Computed values

We ran r2SCAN shifted to the HSE06 gap on MnY₄OS₆ (P6₃mc) and found that its threshold energy for direct absorption of 1 per micrometer is 3.26 eV, its theoretical E_onset − Eg is 0.13 eV, its threshold energy for direct absorption of 10 per micrometer is 4.10 eV, its 589 nm absorption coefficient due to k-conserving transitions is 0.00 per μm and its limiting efficiency of a 0.5-micrometre-thick solar cell based on the direct absorption spectrum is 2.3 %.
When Cs2ThMo3O12 (Pnnm) is calculated with r2SCAN shifted to the HSE06 gap, the threshold energy for direct absorption of 1 per micrometer is 5.10 eV, the theoretical E_onset − Eg is 0.03 eV, the threshold energy for direct absorption of 10 per micrometer is 5.44 eV, the 589 nm absorption coefficient due to k-conserving transitions is 0.00 per μm and the limiting efficiency of a 0.5-micrometre-thick solar cell based on the direct absorption spectrum is 0.0 %.
When LiCu(SO4)F (C2/c) is calculated with r2SCAN shifted to the HSE06 gap, the threshold energy for direct absorption of 1 per micrometer is 4.39 eV, the theoretical E_onset − Eg is 0.03 eV, the threshold energy for direct absorption of 10 per micrometer is 4.83 eV, the 589 nm absorption coefficient due to k-conserving transitions is 0.00 per μm and the limiting efficiency of a 0.5-micrometre-thick solar cell based on the direct absorption spectrum is 0.0 %.
We ran r2SCAN shifted to the HSE06 gap on sodium erbium plutonium oxide (Na₂ErPuO₆) (R3̄) (remark: 4f levels left out) and found that its threshold energy for direct absorption of 1 per micrometer is 3.29 eV, its theoretical E_onset − Eg is 0.06 eV, its threshold energy for direct absorption of 10 per micrometer is 3.39 eV, its 589 nm absorption coefficient due to k-conserving transitions is 0.00 per μm and its limiting efficiency of a 0.5-micrometre-thick solar cell based on the direct absorption spectrum is 2.3 %.